Simulation summary

1. SrMgCuZn intermetallic [R3m]: DFT (r2SCAN) density 4.127 g/cm3, mean nearest-neighbor separation 2.736 Å, a-axis lattice constant 4.531 Å, lattice parameter c 16.35 Å, average distance from the Cu site to its 10 nearest neighbors 2.974 Å
2. lithium tin nitride LiSnN [C2/m]: r2SCAN+rVV10 DOS at E_F with SOC 0.03 per eV per atom